{"formula": "La6CO5", "sg": "C2/m", "xc": "r2SCAN", "elastic constant (C46) [GPa]": 16.0}